Calculated properties

r2SCAN+rVV10 predicts that RbAgBrF [P-6m2] has a calculated band gap of 1.7 eV.